| compound | space group | functional | result |
|---|---|---|---|
| ScIrGa3 | Pm-3m | r2SCAN | cell volume V (Z = 3) 241.6 Å³ |
| HfSi3C2Ge2 | P3m1 | rev-vdW-DF2 | unit-cell volume 241.7 Å³; number of atoms in the cell 16 |
| TiAs | Fm-3m | AM05 | volume of the unit cell (8 atoms) 134.0 Å³; volume per atom 16.75 Å³ |
| HfTiN2 | P4/mmm | r2SCAN | cell volume 42.55 Å³; number of atoms in the cell 4; volume per atom 10.64 Å³ |
| Pt2PdAl | Fmmm | HSE03 | cell volume 467.8 Å³; number of atoms in the cell 32; volume per atom 14.62 Å³ |
| LaSc3Se6 | Imm2 | PBEsol | cell volume V (20 atoms) 498.1 Å³ |
| cadmium oxide | P63/m | MACE-MPA-0 (machine-learned potential) | unit cell volume (12 atoms) 247.1 Å³ |
| ZrPdGe | Pnma | r2SCAN+SOC | unit cell volume (Z = 4) 205.6 Å³ |
| Sc4BI5 | C2/m | r2SCAN+rVV10 | unit-cell volume (Z = 2) 562.0 Å³ |
| CoTiTeO6 | P-31c | r2SCAN+U | unit cell volume (Z = 2) 200.5 Å³ |
| FePtNi4 | C2/m | EAM (force field) | conventional cell volume 135.5 Å³; number of atoms in the cell 12 |
| CsV3Se3 | P21/m | r2SCAN+rVV10 | volume of the conventional unit cell 344.7 Å³; number of atoms in the cell 14 |
| La2Pd4InAl3 | P-4m2 | r2SCAN | cell volume 204.8 Å³; number of atoms in the cell 10 |
| ordered AlTe0.5S0.5 | P4/mmm | LDA | cell volume 82.12 Å³; number of atoms in the cell 4 |
| platinum | - | PBEsol | volume of the unit cell 60.08 Å³; number of atoms in the cell 4 |
| YSc2In2N5 | C2/m | r2SCAN | cell volume 503.8 Å³; number of atoms in the cell 40 |